compound  space group  functional  result
WSSe  C2/m  PET-MAD-S 1.6+D3(BJ) (machine-learned potential)  volume of the conventional unit cell (24 atoms) 466.6 Å³
Ti4Ir2Si3Ge  Immm  DFT-r2SCAN  unit cell volume 592.6 Å³; number of atoms in the cell 40
NaLiCO3  C2/m  MACE-MPA-0 (machine-learned potential)  unit cell volume (24 atoms) 279.3 Å³
Hf3Ba4Se10  I4/mmm  DFT-r2SCAN  volume of the unit cell (Z = 2) 1002 Å³
HgCs2O2  I4/mmm  r2SCAN+rVV10  unit cell volume (Z = 2) 274.1 Å³
PtHf4S8Se2  Cm  PET-MAD-S 1.6+D3(BJ) (machine-learned potential)  cell volume V 670.7 Å³; number of formula units Z 2
Mg2Pb4S5Se  Pmm2  Hartree-Fock  unit cell volume 344.8 Å³; number of formula units Z 1
Zr11Hg4N10  C2/m  DFT-r2SCAN  cell volume 708.5 Å³; number of formula units Z 2